[r2SCAN meta-GGA] AlGe3MoN5 (P-1): magnetic moment = 0.00 μB per formula unit
[r2SCAN meta-GGA] K2LiYF6 (Fm-3m): magnetic moment = 0.00 μB per formula unit